{"formula": "Nb3SiB5", "sg": "No. 189", "xc": "r²SCAN", "calculated bandgap energy [eV]": 0.00}